{"formula": "MgZnSe2", "sg": "Pmc21", "xc": "r2SCAN", "volume of the unit cell (8 atoms) [Å³]": 196.2}